First-principles data

MgPtCuIn (space group F-43m)
functional: PET-OMAD-S (machine-learned potential)
volume of the unit cell: 256.1 Å³
number of atoms in the cell: 16

Hf2Br6Cl (space group C2/m)
functional: vdW-DF-cx
volume of the unit cell: 1091 Å³
number of atoms in the cell: 36

C4H4N8O2 (space group P21/c)
functional: HSE06+D3(BJ)
volume of the unit cell (36 atoms): 368.8 Å³

Ba2ZrSe2S2 (space group I4/mmm)
functional: HSE06
volume of the unit cell: 407.5 Å³
number of formula units Z: 2